When Cu4ScSi4Y3 (C2/m) is calculated with PBEsol, the cell volume V (24 atoms) is 416.8 Å³ and the volume per atom is 17.37 Å³. When C2TiZr (P-3m1) is calculated with PBEsol, the unit cell volume is 135.9 Å³ and the number of formula units Z is 3. We ran PBEsol on BaRhAsO6 (P312) and found that its cell volume (9 atoms) is 127.3 Å³ and its volume per atom is 14.14 Å³. When CaCuN (P42/mmc) is calculated with r²SCAN, the cell volume V is 91.49 Å³ and the number of atoms in the cell is 6. We ran PBE+D3(BJ) on ordered Sn0.5Ge0.5F4 (C2/m) and found that its volume of the conventional unit cell is 266.4 Å³ and its number of atoms in the cell is 20. We ran PBE on CaGe2Pd2 (I4/mmm) and found that its cell volume V (Z = 2) is 192.6 Å³ and its volume per atom is 19.26 Å³. We ran r²SCAN on Ag2S3Si (P21/c) and found that its volume of the unit cell (24 atoms) is 515.5 Å³. When pyrochlore Lu2O7Sn2 is calculated with r²SCAN, the cell volume V (88 atoms) is 1093 Å³ and the volume per atom is 12.42 Å³. When C2CoLu2Rh (Pmmm) is calculated with PBEsol, the volume of the conventional unit cell (Z = 1) is 86.28 Å³. We ran vdW-DF-C09 on anti-CdCl2-type CY2 and found that its volume of the unit cell (hexagonal axes, Z = 3) is 199.3 Å³ and its volume per atom is 22.14 Å³. When HfLu4O8 (Cmc21) is calculated with r²SCAN, the cell volume is 790.4 Å³ and the number of atoms in the cell is 52. When As3Sb (Pm) is calculated with PET-OMat-S (machine-learned potential), the cell volume (4 atoms) is 99.01 Å³. We ran LDA on altaite (PbTe) and found that its unit cell volume is 259.9 Å³, its number of atoms in the cell is 8 and its volume per atom is 32.48 Å³. We ran r²SCAN on CaMg7O24Si8 (P1) and found that its unit-cell volume (Z = 1) is 426.8 Å³. When RhIr2Ga8 (C2/m) is calculated with r²SCAN, the volume of the conventional unit cell is 362.8 Å³ and the number of formula units Z is 2. We ran r2SCAN+rVV10 on HgSnSeTe (Amm2) and found that its conventional cell volume (Z = 2) is 227.0 Å³ and its volume per atom is 28.37 Å³.